Compound; Symmetry; System; Method; Result
triclinic AsS₂; P1̄, triclinic; -; DFT-HSE06; "high-frequency relative permittivity 7.15; n 2.67; birefringence magnitude 0.829; reflectance R (hν < Eg) 0.208; αe 11.6 Å³ per formula unit"
calcium ferrite-type NaTi₂O₄; -; -; DFT-r2SCAN; heat of formation -3.0 eV per atom
orthorhombic MgIrP; Pnma, orthorhombic; (100) face, thickness t = 12.7 Å; MGGAC; calculated E_gap 0.0 eV
rhombohedral Sr₃BiRhO₆; R3̄c, rhombohedral; -; r²SCAN shifted to the HSE06 gap; "index of refraction at 589 nm for light polarized perpendicular to the c-axis 2.29; refractive index along the c axis at 589 nm 2.55"